compound & space group & case & method & result \\
\hline
BCoNi$_2$ & Pnma & - & PBEsol & calculated density 8.56 g/cm3; formation energy with respect to competing phases 52 meV/atom; D(E$_F$) 1.07 per eV per atom \\
CuN$_2$NiSr$_2$ & Pmmm & double counting: fixed, bands: pbesol, kelvin: 600 & PBEsol+DMFT at 600 K with a fixed double counting, paramagnetic & DMFT bandgap E$_g$ in the PM phase 0.0 eV; DMFT mass enhancement 1.69; DMFT-calculated electronic heat capacity coefficient per f.u. 6.3 mJ/(mol K²); maximum persistent local magnetic moment along one axis in the paramagnetic state (DMFT) 0.25 Bohr magnetons; largest instantaneous local magnetic moment along one axis from DMFT 1.08 Bohr magnetons \\
Ce$_2$MnO$_4$ & Fd$\bar{3}$m & - & r²SCAN+U & electron band mass 0.57 m0 \\
AlGa$_3$O$_6$ & P$\bar{1}$ & - & r²SCAN & aa component of the lattice thermal conductivity tensor at 300 K (BTE with r2SCAN force constants) 17.32 W/(m·K); r2SCAN lattice thermal conductivity κ$_L$ in the b direction at 300 K from the phonon Boltzmann equation 13.85 W/(m·K); lattice thermal conductivity κ$_L$ in the c direction at 300 K from the phonon BTE with the r2SCAN functional 16.81 W/(m·K); MFP below which phonons contribute 50% of κ$_{lat}$ at 300 K (r²SCAN, BTE) 100.6 nm; mean κ$_{lat}$ at 300 K with no phonon–isotope scattering (r2SCAN phonon BTE) 15.85 W/(m·K); relative weight of four-phonon processes in the scattering of heat-conducting phonons at 300 K (r2SCAN Boltzmann transport) 3.5 % \\
MnNi$_2$Si$_5$Y$_2$ & Ibam & - & r²SCAN & calculated density 5.42 g/cm3; formation energy with respect to competing phases 27 meV/atom; cohesion energy 5.15 eV/atom; D(E$_F$) 0.33 per eV per atom \\
AcBrPd & P$\bar{3}$m1 & - & r²SCAN+rVV10 & hole effective mass m$_h$* in the (001) plane 0.58 m0; c-axis hole effective mass 9.3 m0 \\
BaAgAuGeSe4 & C2 & at 300 K & r²SCAN+rVV10 & median mean free path (MFP) of heat-conducting phonons 10 nm; median heat-carrier speed 1.3 km/s; median phonon lifetime (heat-carrying modes) 7.6 ps \\
BaHf$_2$O$_6$Sr & I$\bar{4}$2m & holes in the valence band & HSE06 with spin–orbit coupling & Seebeck coefficient at 600 K and a carrier concentration of 1e+18 cm⁻³ 815 μV/K; Seebeck coefficient at 600 K and a carrier concentration of 1e+19 cm⁻³ 617 μV/K; Seebeck coefficient at 600 K and a carrier concentration of 1e+20 cm⁻³ 418 μV/K; Seebeck coefficient at 600 K and a carrier concentration of 1e+21 cm⁻³ 223 μV/K \\
CaSn & Cmcm & - & r²SCAN & B$_0$ 42 GPa \\
BeBrCl$_3$Cu$_2$ & Cm & -0.8% biaxial strain in the (010) plane & HSE06 & lowest zone-center optical phonon frequency (negative if imaginary) 51.98 cm⁻¹ \\
Cu$_2$Se$_2$SiTe$_2$Zn & Fmm2 & at 300 K & r²SCAN & median mean free path (MFP) of heat-conducting phonons 110 nm; median heat-carrier speed 2.1 km/s; median phonon lifetime (heat-carrying modes) 43 ps \\
Cu$_4$F$_{11}$H$_{12}$N$_3$ & C2 & - & r²SCAN+U & net magnetization 0.00 Bohr magnetons per atom \\